CuNiY in Pmma, under biaxial strain of +1% in the (100) plane | r²SCAN | average DOS within approximately ±0.2 eV of the Fermi level 0.609 states/eV per atom | strain energy 1.005 meV atom⁻¹ | avg. in-plane stress (+ = tension) 0.876 GPa
Ir6AgNi in P4/mmm | r²SCAN | average DOS within approximately ±0.2 eV of the Fermi level 0.970 states/eV per atom | spin polarization near the Fermi level -23.52 % | Voigt–Reuss–Hill shear modulus 132.0 GPa | Young's modulus E in the Hill approximation 345.1 GPa | elastic tensor component C11 429.2 GPa | elastic tensor component C12 232.5 GPa
Zn3Pt2Sc in P6/mmm | WC | average DOS within approximately ±0.2 eV of the Fermi level 0.556 states/eV per atom
GaIrYLa in Amm2 | HSE | average DOS within approximately ±0.2 eV of the Fermi level 0.630 states/eV per atom | mean magnitude of the group velocity on the Fermi surface 4.125 10⁵ m/s
Hf2GeN in P63/mmc, -2.4% biaxial strain in the (0001) plane | LAK | average DOS within approximately ±0.2 eV of the Fermi level 0.326 states/eV per atom | strain energy 13.21 meV atom⁻¹ | avg. in-plane stress (+ = tension) -5.737 GPa
rock salt InP in Fm-3m, uniaxial strain ε = -0.75% along [111] | r²SCAN | average DOS within approximately ±0.2 eV of the Fermi level 0.501 states/eV per atom | mean magnitude of the group velocity on the Fermi surface 7.055 10⁵ m/s | strain energy 0.393 meV atom⁻¹ | σ_uniaxial (tensile > 0) -0.775 GPa
Mo3NbHf in R3m | LAK | average DOS within approximately ±0.2 eV of the Fermi level 0.653 states/eV per atom
GaAg2Ti3 in P4/mmm | optB88-vdW | average DOS within approximately ±0.2 eV of the Fermi level 1.113 states/eV per atom
Sn2PdCo in P-3m1, fixed CoCuSn2 cell | HSE | average DOS within approximately ±0.2 eV of the Fermi level 0.405 states/eV per atom | mean magnitude of the group velocity on the Fermi surface 8.680 10⁵ m/s
MoNb4Ti in F-43m | AM05 | average DOS within approximately ±0.2 eV of the Fermi level 1.091 states/eV per atom
beta-MoGe2 in I4/mmm, -3.6% uniaxial strain along [100] | rSCAN | average DOS within approximately ±0.2 eV of the Fermi level 0.222 states/eV per atom | mean magnitude of the group velocity on the Fermi surface 4.082 10⁵ m/s | strain energy 19.03 meV atom⁻¹ | σ_uniaxial (tensile > 0) -11.23 GPa
Mo3Ti4 in Cm | HSE12 | average DOS within approximately ±0.2 eV of the Fermi level 0.674 states/eV per atom